Within HSE06, BaCoPuO6 (P-31c) is found to have a computed VBM–CBM gap of 2.5 eV.

LiInMo2O8 (C2/c) (for T = 600 K) was studied in r2SCAN, where its percentage ratio of third-order to harmonic forces under classical thermal sampling equals 20, its % of heat-carrying phonon scattering from 4ph processes equals 11 and its tunnelling contribution as a percentage of thermal conductivity equals 31.

Within r2SCAN, Sr2CaTe3 (P-3m1) is found to have an enthalpy of formation of -2.0 eV/atom.

Within r2SCAN, LaGdO3 (Pnma) is found to have an enthalpy of formation of -3.7 eV/atom.

Within r2SCAN, Ag5(BF4)2F4 (P-1) is found to have a conduction-band effective mass at 7° to the b direction of 49 mₑ.

Sc6FeBi2 (P-62m) was studied in r2SCAN (remark: metallic, and in good metals electrons carry most of the heat), where its ratio of bulk modulus to shear modulus equals 1.61, its longitudinal sound velocity equals 4.62 km s⁻¹, its vt equals 2.69 km s⁻¹, its mean sound velocity vm equals 2.99 km s⁻¹, its Debye temperature equals 312 K and its κ_min equals 0.69 W/m-K.

Within BEEF-vdW, PbZrN2 (R-3m) is found to have a cell volume per atom of 15 Å^3/atom.

WMo2Te2Se2S2 (P3m1) was studied in r2SCAN+rVV10, where its ε2 at 0.5 eV excluding the intraband (Drude) term equals 0.02, its ε2 at 0.75 eV excluding the intraband (Drude) term equals 0.01, its ε2 at 1 eV excluding the intraband (Drude) term equals 0.08, its ε2 at 1.25 eV excluding the intraband (Drude) term equals 3.6, its ε2 at 1.5 eV excluding the intraband (Drude) term equals 6.2 and its ε2 at 2 eV excluding the intraband (Drude) term equals 8.6.